Crystal	Symmetry	Functional	Remark	Result
Ag2MgSr2	C2/c	DFT (r2SCAN)	-	net moment 0.00 μB/formula unit
Heusler InMnNi2	-	DFT-LDA	-	total spin moment 3.95 μB/formula unit
Ru2CeSi2	I4/mmm	r²SCAN+D3	-	total magnetic moment 0.96 μB/formula unit
TiHf7O16	F-43m	DFT (PBEsol)	-	magnetic moment 0.00 μB per formula unit
Y4AuC2Bi	P-6m2	DFT (r2SCAN)	-	magnetic moment 0.77 μB per formula unit
Lu2ThO4F2	P-3m1	DFT (r2SCAN)	-	total spin moment 0.00 μB per formula unit
NiBaN	P4_2/mmc	r²SCAN+rVV10	-	net magnetic moment 0.14 μB per formula unit
TiKF2Cl2	P4/mmm	BLYP	another spin order may be lower	total spin moment 1.00 μB per formula unit
Co3Mn4LaO12	Im-3	PBE+U	another spin order may be lower	magnetic moment 22.0 μB/formula unit
CaBaSiO4	Pnma	hybrid DFT (HSE06)	-	total spin moment 0.00 μB per formula unit
BaNdCr2O6	P4/mmm	DFT (PBE)	4f moments left out	total magnetic moment per formula unit 0.00 μ_B
SnHgTl2S4	I-42m	DFT (r2SCAN)	-	net moment per formula unit 0.00 μB
ThCo2B2	I4/mmm	DFT (PBE)	-	net moment 0.00 μB/formula unit
zircon-type VGdO4	-	optB88-vdW+U+SOC	other calculations of this phase find no net moment	total magnetic moment 6.95 μB/formula unit
CaZnTi2O6	R3	DFT (r2SCAN)	-	total magnetic moment per formula unit 0.00 μB
Pb2RbCsF6	R3	DFT (r2SCAN)	-	net moment per formula unit 0.00 μB